Simulation summary

Compound & Space group & Theory & Result \\
\hline
Al1 W2 & No. 140 & MACE-MPA-0 (machine-learned potential) & volume of the conventional unit cell (Z = 4) 182.4 Å³; volume per atom 15.20 Å³ \\
Fe4 Ru1 W1 & No. 216 & r2SCAN & cell volume V (Z = 4) 300.2 Å³; volume per atom 12.51 Å³ \\
Ag2 Au1 C6 Na3 & No. 12 & LDA & unit cell volume 406.2 Å³; number of atoms in the cell 24 \\
Bi1 Fe1 O4 & No. 88 & r2SCAN+U & conventional cell volume 275.5 Å³; number of atoms in the cell 24 \\
Hf9Si8N16 & P63/mcm & r2SCAN & cell volume (Z = 2) 822.4 Å³ \\
Pt2Si & Immm & HSE06 & cell volume V 85.81 Å³; number of atoms in the cell 6; volume per atom 14.30 Å³ \\
Hf1 Ru2 Ti1 & No. 225 & PBEsol & unit cell volume 245.9 Å³; number of formula units Z 4; volume per atom 15.37 Å³ \\
As3 In4 P1 & No. 25 & PET-MAD-S 1.6 (machine-learned potential) & conventional cell volume 221.7 Å³; number of atoms in the cell 8 \\
K2 O3 Te1 & No. 147 & r2SCAN+rVV10 & cell volume V 234.2 Å³; number of formula units Z 2 \\
YRu2Si2 & Fmmm & MACE-MPA-0 (machine-learned potential) & unit cell volume (20 atoms) 339.0 Å³ \\
Ru3 Ti2 Y1 & No. 123 & PBEsol & conventional cell volume 93.88 Å³; number of formula units Z 1 \\
zinc-blende ZnS & No. 216 & PET-OMAD-S+D3(BJ) (machine-learned potential) & unit cell volume (8 atoms) 149.4 Å³ \\
Ni2 Pd1 & No. 139 & MACE-MPA-0 (machine-learned potential) & cell volume (6 atoms) 75.13 Å³ \\
Hf3 S1 Se5 & No. 157 & MACE-MPA-0+D3(BJ) (machine-learned potential) & unit cell volume 210.9 Å³; number of atoms in the cell 9; volume per atom 23.43 Å³ \\
Be17 Cu6 Ga1 & No. 160 & r2SCAN & volume of the conventional unit cell (hexagonal axes) 642.2 Å³; number of formula units Z 3 \\
Cu2 I6 Th1 & No. 12 & r2SCAN+rVV10 & cell volume 675.0 Å³; number of atoms in the cell 18 \\
Ca1 Ge1 N1 & No. 129 & r2SCAN+rVV10 & volume of the conventional unit cell 94.14 Å³; number of formula units Z 2 \\
In1 Pd1 Sn1 & No. 65 & PBEsol & conventional cell volume 254.2 Å³; number of atoms in the cell 12 \\
As2 Ga3 In1 Sb2 & No. 160 & HSE06 & unit-cell volume (hexagonal axes) 656.6 Å³; number of formula units Z 3 \\
cristobalite-type BPO$_4$ & No. 82 & MACE-MPA-0+D3(BJ) (machine-learned potential) & unit cell volume (Z = 2) 127.2 Å³; volume per atom 10.60 Å³ \\
Mn4Ni2RuPd & I4/mmm & r2SCAN & cell volume (Z = 2) 207.7 Å³; volume per atom 12.98 Å³ \\
Y2Te2Se & R-3m & r2SCAN+rVV10 & unit cell volume (hexagonal axes) 478.6 Å³; number of formula units Z 3; volume per atom 31.91 Å³ \\
H1 O2 Sc1 & No. 31 & r2SCAN+rVV10 & cell volume V 75.12 Å³; number of formula units Z 2 \\
Cd4 S2 Se1 Te1 & No. 5 & HSE06 & volume of the unit cell (32 atoms) 915.1 Å³; volume per atom 28.60 Å³ \\
Al2 Ta1 Ti1 & No. 123 & PBE & cell volume 65.64 Å³; number of formula units Z 1 \\
Ag1 Co1 H6 K2 & No. 164 & r2SCAN & unit cell volume (10 atoms) 138.3 Å³; volume per atom 13.83 Å³ \\
ZnBiSb & P41212 & r2SCAN+rVV10 & conventional cell volume 782.4 Å³; number of formula units Z 8 \\
Al4 Ba2 Ga1 Zn3 & No. 115 & r2SCAN & unit cell volume (Z = 1) 224.4 Å³ \\
Li5Al6H4 & R-3m & r2SCAN & unit cell volume (hexagonal axes) 531.0 Å³; number of atoms in the cell 45; volume per atom 11.80 Å³ \\
Ba1 Mg2 Sb2 & No. 164 & PET-OMAD-S (machine-learned potential) & unit cell volume 158.0 Å³; number of formula units Z 1 \\
Al3 As8 In5 & No. 8 & MACE-MPA-0 (machine-learned potential) & cell volume V 866.3 Å³; number of atoms in the cell 32; volume per atom 27.07 Å³ \\
H3 Li2 Rh1 & No. 71 & r2SCAN & conventional cell volume (12 atoms) 93.00 Å³ \\